{"formula": "Rb2Ag2CaBr6", "sg": "C2/m, No. 12", "xc": "r2SCAN+rVV10", "shortest Ag–Br bond length [Å]": 2.56, "shortest Ca–Br bond length [Å]": 2.86, "shortest Rb–Br bond length [Å]": 3.40}
{"formula": "RhPd3", "sg": "I4/mmm, No. 139", "xc": "G0W0 from PBEsol", "electron lifetime at 2 eV (G0W0 on PBEsol) [fs]": 4.6, "hot-electron inelastic scattering length at 2 eV by G0W0 starting from PBEsol [nm]": 5.9, "hot-electron inelastic scattering length at 5 eV by G0W0 starting from PBEsol [nm]": 2.5, "inelastic lifetime τ of 2 eV holes from PBEsol-based G0W0 [fs]": 1.9, "hole inelastic mean free path at 2 eV (G0W0 on top of PBEsol) [nm]": 0.7, "λ_maj/λ_min for 2 eV electrons (G0W0/PBEsol)": 2.38}